Calculated properties

| Crystal | Space group | System | Functional | Remark | Result |
|---|---|---|---|---|---|
| SnBeN2 | No. 33 | - | r2SCAN+rVV10 | - | volume 11 Å³/atom |
| V2AgF12 | No. 2 | - | r2SCAN+rVV10 | - | elastic constant (C24) 3.7 GPa; elastic constant (C25) -2.0 GPa; elastic constant (C26) 5.0 GPa; elastic constant (C34) 3.0 GPa; elastic constant (C35) -0.3 GPa; elastic constant (C36) -4.2 GPa |
| SnPdS | No. 198 | - | r²SCAN | - | energy above hull 0.0 meV/atom; cohesive energy 3.98 eV/atom; density 7.26 g/cm³; formation energy with spin-orbit coupling -0.534 eV/atom |
| Cu6SnTeSe4S4 | Imm2 | - | r2SCAN+rVV10 | - | calculated band gap 0.0 eV |
| CsK2HoP2O8 | No. 164 | Ba replacing Cs | r2SCAN with HSE06 band edges | - | unpaired electrons (charge +1) 0.00; unpaired electrons (charge 0) 1; unpaired electrons (charge -1) 0.00 |
| Lu0.25Y0.75VO3 | Pnma | random alloy | r2SCAN+U | - | volume 11 Å³/atom |
| Al4CuIr | No. 166 | - | revTPSS | - | density of states within about 0.2 eV of the Fermi level 0.333 states/eV per atom |
| TeSe2 | C2 | -2% uniaxial strain along [010] | PET-OMat-S+D3(BJ) (machine-learned potential) | doubtful: it relaxed to a cell whose proportions differ from the given one's by over 8%; without LO-TO splitting | highest zone-center phonon frequency 180 cm-1 |
| C14H10O5 | No. 15 | - | r2SCAN+rVV10 | - | hole mass (at 18° from a) 18 m_e; hole mass (along b) 18 m_e |
| CoFeLaGe2 | No. 119 | - | r2SCAN + spin-orbit coupling | - | orbital moments (spins along [1 −1 0], Co) 0.091 μB |
| Sn5IrSr | No. 123 | - | r²SCAN | - | resistivity times mean free path along worst axis 26.2 ×10⁻¹⁶ Ω m² |
| CaHf2P3 | P-3m1 | - | r²SCAN | - | states at the Fermi level per eV per atom of its element (Ca 3d) 0.085; states at the Fermi level per eV per atom of its element (Hf 5d) 0.45; states at the Fermi level per eV per atom of its element (P 3p) 0.10 |